Calculated properties

formula	space group	method	mean Bader charge (Zr) [e]	mean Bader charge (Pd) [e]	mean Bader charge (Ga) [e]	mean Bader charge (Bi) [e]
Zr2Pd2GaBi	I-42d	r2SCAN meta-GGA	1.66	-1.37	-0.13	-0.44